When Ca<sub>2</sub>SnTeO<sub>7</sub> (Imma, no. 74) (start: r²SCAN, carriers: holes) is calculated with G₀W₀@r2SCAN, with spin-orbit coupling where it matters, averaged at 300 K, over all directions, the avg. m<sub>h</sub>* at the G0W0 level is 2.06 m₀.